When CrP$_2$Se$_6$ (No. 146) is calculated with rev-vdW-DF2 (remark: doubtful: the average over energy may be far from the value at the Fermi level itself, and can even change the other way), the spin polarisation near the Fermi level is 90.56 %. When NiCo$_3$Rh$_8$Mo$_4$ (No. 8) (biaxially strained by +2% in the (010) plane) is calculated with vdW-DF-C09 (remark: doubtful: the run may have ended in a false, metastable or unconverged electronic or spin state), the spin polarisation near the Fermi level is -1.63 % and the largest spin moment on one atom is 0.259 μB. When VHf$_2$S$_6$ (No. 148) (at 2 GPa) is calculated with LDA (VWN), the spin polarisation near the Fermi level is 90.34 % and the largest spin moment on one atom is 0.932 μB. When a (111)-cut slab of RhMn$_3$ (thickness ~8 Å, Fe replacing the outermost Mn atoms) is calculated with HSEsol, the spin polarisation near the Fermi level is -50.72 % and the largest spin moment on one atom is 3.788 μB.